First-principles data

| formula | symmetry | theory | dimensionless Fröhlich hole–LO-phonon coupling strength | Fröhlich α for electrons |
|---|---|---|---|---|
| Y2SiO5 | #14 | DFT-r2SCAN | 6.6 | 3.5 |